Lu3Y2Pt2In (I4cm)
functional: r2SCAN meta-GGA
cell volume V: 796.2 Å³
number of formula units Z: 4

Zr₃CdC (Pm-3m, no. 221)
functional: DFT (PBEsol)
cell volume V (5 atoms): 92.52 Å³

HfV2Rh9 (P-3m1)
functional: SevenNet-0 (machine-learned potential)
cell volume V: 172.5 Å³
number of atoms in the cell: 12

kyanite (Al2SiO5) (P-1)
functional: DFT (PBE)
cell volume V (Z = 4): 306.4 Å³
volume per atom: 9.576 Å³

CsCuOsBr₆ (P312, no. 149)
functional: r2SCAN+rVV10
cell volume V: 304.1 Å³
number of formula units Z: 1

Ag₅Pb₂O₆ (P-31m, no. 162)
functional: DFT (PBEsol)
cell volume V (Z = 1): 194.7 Å³

Mn₆PtNiN₂ (P4/mmm, no. 123)
functional: r2SCAN+rVV10
cell volume V (10 atoms): 101.1 Å³

NbO₂Br (niobium dioxide bromide) (Ama2, no. 40)
functional: r2SCAN+D4
cell volume V (Z = 4): 281.1 Å³
volume per atom: 17.57 Å³

Rh₂Au₃Zn₃ (Pmma, no. 51)
functional: r2SCAN meta-GGA
cell volume V (Z = 2): 241.3 Å³

CoAuSn (I4/mmm, no. 139)
functional: r2SCAN meta-GGA
cell volume V (Z = 4): 204.7 Å³
volume per atom: 17.06 Å³

GeO2 (P63/mmc)
functional: DFT (PBEsol)
cell volume V: 250.1 Å³
number of formula units Z: 4
volume per atom: 20.84 Å³

Ba₂Sr₂BiNi₈V₇O₃₂ (P1, no. 1)
functional: r2SCAN+U
cell volume V: 639.1 Å³
number of formula units Z: 1

SiS₂ (silicon(IV) sulfide) (P4₂/nmc, no. 137)
functional: rev-vdW-DF2
cell volume V: 124.6 Å³
number of atoms in the cell: 6
volume per atom: 20.76 Å³

NaLaVO4 (P21/c)
functional: r2SCAN+U
cell volume V: 395.9 Å³
number of formula units Z: 4

ThCr2Si2-type SmIr₂Si₂
functional: r2SCAN meta-GGA
cell volume V (10 atoms): 167.6 Å³

Li4Ca3Si2N6 (C2/m)
functional: r2SCAN meta-GGA
cell volume V: 333.0 Å³
number of atoms in the cell: 30
volume per atom: 11.10 Å³

NbCo₃ (P6₃mc, no. 186)
functional: B3LYP
cell volume V: 319.0 Å³
number of atoms in the cell: 24
volume per atom: 13.29 Å³

MgIrAs2 (R3m)
functional: DFT-LDA
cell volume V (hexagonal axes): 272.8 Å³
number of formula units Z: 3

AgI (silver monoiodide) (Cmme, no. 67)
functional: PBEsol+D3(BJ)-ATM
remark: doubtful: it relaxed to a cell whose proportions differ from the given one's by over 8%
cell volume V: 239.9 Å³
number of atoms in the cell: 8
volume per atom: 29.99 Å³

CdB₄Ge (Pmmm, no. 47)
functional: PET-MAD-S 1.6 (machine-learned potential)
cell volume V (Z = 1): 65.12 Å³
volume per atom: 10.85 Å³

Rb₂AsS₃ (C2/m, no. 12)
functional: r2SCAN meta-GGA
cell volume V (Z = 4): 829.9 Å³

SrYAuS₃ (P2₁/m, no. 11)
functional: SOGGA11
cell volume V: 290.6 Å³
number of atoms in the cell: 12

InMnF₃ (R3m, no. 160)
functional: DFT (PBEsol)
cell volume V (hexagonal axes): 228.3 Å³
number of atoms in the cell: 15

PdCo₆ (C2/m, no. 12)
functional: DFT (PBEsol)
cell volume V: 155.3 Å³
number of atoms in the cell: 14